Computed values

crystal & symmetry & theory & result \\
\hline
zinc thioindate & P63mc, #186 & r2SCAN+rVV10 & exfoliation energy normalised by in-plane area 34.0 meV Å⁻²; E_exf per atom 63 meV per atom; interlayer binding energy for an energetically more favourable stacking 34.8 meV Å⁻²; monolayer DOS at E_F 0.07 per eV per atom; monolayer band overlap 0.03 eV \\
LiMnCl4 & P-1 & r2SCAN+U+rVV10 & exfoliation energy normalised by in-plane area 12.1 meV Å⁻²; E_exf per atom 45 meV per atom; monolayer E_vac − E_VBM 8.07 eV; electron affinity of the monolayer 6.62 eV \\
DyFeB & P4/nmm, #129 & r2SCAN+rVV10 & exfoliation energy normalised by in-plane area 109.3 meV Å⁻²; exfoliation energy without dispersion correction 90.66 meV Å⁻² \\
copper trifluoride & C2/m, #12 & r2SCAN+rVV10 & exfoliation energy normalised by in-plane area 14.4 meV Å⁻²; E_exf per atom 39 meV per atom; monolayer E_vac − E_VBM 10.15 eV; electron affinity of the monolayer 8.38 eV \\
H6Si4O5 & P321 & r2SCAN+D4 & exfoliation energy normalised by in-plane area 7.2 meV Å⁻² \\
Ca2Cu & Pnma, #62 & r2SCAN+rVV10 & exfoliation energy normalised by in-plane area 61.5 meV Å⁻²; E_exf per atom 256 meV per atom; monolayer DOS at E_F 0.63 per eV per atom; work function W of the 2D sheet 3.01 eV; layer thickness between outermost atomic planes 4.72 Å \\
Ti3VTe8 & R-3m & r2SCAN+rVV10 & exfoliation energy normalised by in-plane area 20.0 meV Å⁻²; E_exf per atom 81 meV per atom; interlayer binding energy for an energetically more favourable stacking 22.6 meV Å⁻²; monolayer DOS at E_F 0.55 per eV per atom; work function W of the 2D sheet 5.11 eV \\
calcium borohydride diammoniate & Pbcn, #60 & r2SCAN+rVV10 & exfoliation energy normalised by in-plane area 18.8 meV Å⁻²; E_exf per atom 26 meV per atom; monolayer E_vac − E_VBM 6.55 eV; electron affinity of the monolayer 0.60 eV; layer thickness between outermost atomic planes 5.73 Å \\
HfVCl6 & P-31c, #163 & r2SCAN+U+rVV10 & exfoliation energy normalised by in-plane area 12.3 meV Å⁻²; E_exf per atom 51 meV per atom; monolayer E_vac − E_VBM 6.22 eV \\
NbPdTe5 & Pnma, #62 & r2SCAN+rVV10 & exfoliation energy normalised by in-plane area 21.2 meV Å⁻²; E_exf per atom 89 meV per atom; monolayer DOS at E_F 0.20 per eV per atom; work function W of the 2D sheet 4.85 eV; layer thickness between outermost atomic planes 4.43 Å \\
TiGe2F8 & C2/m, #12 & r2SCAN+U+rVV10 & exfoliation energy normalised by in-plane area 14.3 meV Å⁻²; E_exf per atom 42 meV per atom; monolayer E_vac − E_VBM 7.37 eV; electron affinity of the monolayer 4.21 eV \\
InAlS3 & Cmc21, #36 & r2SCAN+rVV10 & exfoliation energy normalised by in-plane area 20.0 meV Å⁻²; E_exf per atom 46 meV per atom; monolayer E_vac − E_VBM 6.73 eV; electron affinity of the monolayer 4.16 eV \\